Computed values

PBEsol+DMFT gives Co$_2$TaSi$_2$ (I4/mmm) a coefficient of the T-linear term in the electronic heat capacity of 5.945 mJ/(mol K²).
PBEsol+DMFT gives LuCoPb (P6$_3$/mmc) a coefficient of the T-linear term in the electronic heat capacity of 8.703 mJ/(mol K²).
PBEsol+DMFT gives CaPdPtAu$_4$ (I$\bar{4}$m2) a coefficient of the T-linear term in the electronic heat capacity of 6.601 mJ/(mol K²).
PBEsol+DMFT gives Ta$_2$WMoC$_2$ (Pm) a coefficient of the T-linear term in the electronic heat capacity of 6.480 mJ/(mol K²).